First-principles data

Ti2Ni4Ga3 (C2/m) by r²SCAN → CIELAB lightness 76, redness (a*) 0.00, b* coordinate in CIELAB colour space -2, C* (CIELAB color) 2
LaPd4Au2 (I4/mmm) by r²SCAN → plasma frequency 4.03 eV, Fermi velocity v$_{F}$ (rms) 5.49 ×10⁵ m/s, electrical resistivity times electron MFP 18.1 ×10⁻¹⁶ Ω m², minimum plasma energy ħω_p 3.81 eV, maximum Drude plasma frequency 4.44 eV, ρλ along the most favorable axis 14.7 ×10⁻¹⁶ Ω m²
bixbyite O$_{3}$Y$_{2}$, F–vacancy complex ($\mathrm{F_{O}}$–$\mathrm{V_{Y}}$) by HSE (remark: the host may rearrange around F_O–v_Y(+1)) → metastable (+/0) level relative to the valence band maximum 1.84 eV, metastable (+/0) level's depth below the conduction band minimum 3.82 eV
CrMnPtZn (F$\bar{4}$3m, no. 216) by r²SCAN → interband ε$_{2}$ at 0.5 eV 38, interband ε$_{2}$ at 0.75 eV 22, interband ε$_{2}$ at 1 eV 20, interband ε$_{2}$ at 1.25 eV 16, interband ε$_{2}$ at 1.5 eV 15, interband ε$_{2}$ at 2 eV 15
VFeZn (P3m1) by r²SCAN → unscreened free-electron (Drude) plasma energy 3.98 eV, unscreened plasma energy (minimum over polarisation directions) 3.63 eV, lowest plasmon excitation energy 15.96 eV, percentage of solar radiation absorbed by an opaque slab 42 %, daylight transmittance of a 10 nm film 17 %, hyperbolic spectral bandwidth Δ(ħω) 0.00 eV
Al$_{3}$RuTaTi (Amm2, no. 38) by MACE-MPA-0 (machine-learned potential) (remark: without LO-TO splitting) → maximum zone-center phonon frequency (no LO-TO splitting) 310 cm^-1
Ge$_{4}$Se$_{3}$Te (R3m, no. 160) by r²SCAN + SOC (remark: The undoped crystal's own electrons and holes change the coefficient by 10 μV/K or more up to 10¹⁸ per cm³ at 300 K, up to 10¹⁹ at 600 K and up to 10²⁰ at 900 K, and the second set's often at heavier doping and lower temperature too. Those values hang on the gap, and on giving electrons and holes the same relaxation time. r2SCAN usually makes a gap too narrow. HSE06 gives these bands a gap of 0.21 eV) → intrinsic carrier concentration at room temperature 6.7e+17 per cm³, intrinsic carrier concentration at 600 K 7.4e+18 per cm³, intrinsic carrier concentration at 900 K 2.4e+19 per cm³
MgCoP4O12 (C2/c), (001) surface, ending in O over O and O, from the bulk band edges by r²SCAN+U → surface electron affinity χ 4.8 eV